First-principles data

According to r2SCAN+U, tetragonal Sr$_2$NiMoO$_6$ has a conventional cell volume (20 atoms) of 244.0 Å³.
According to r2SCAN meta-GGA, HfCoCuSn [F$\bar{4}$3m, no. 216] has a volume of the conventional unit cell (16 atoms) of 246.4 Å³.
At the r2SCAN meta-GGA level, In2Ga3Al2P7 [R3m] shows a conventional cell volume (hexagonal axes) of 916.3 Å³ and a number of formula units Z of 3.
At the r2SCAN meta-GGA level, HfZrFe$_{10}$ [Pmmm, no. 47] shows a unit-cell volume of 165.2 Å³ and a number of formula units Z of 1.